{"formula": "Ir5RhPt2Al8", "sg": "Fmmm", "xc": "GGA-PBEsol", "unit cell volume (64 atoms) [Å³]": 870.6}
{"formula": "TlAsTeO6", "sg": "P312", "xc": "r²SCAN", "unit cell volume [Å³]": 139.4, "number of formula units Z": 1}
{"formula": "ScInTe3", "sg": "Cmc2_1", "xc": "optB86b-vdW", "unit cell volume (Z = 4) [Å³]": 653.0, "volume per atom [Å³]": 32.65}
{"formula": "Ba2Ag2AsP", "sg": "P-6m2", "xc": "r²SCAN", "unit cell volume (6 atoms) [Å³]": 162.1}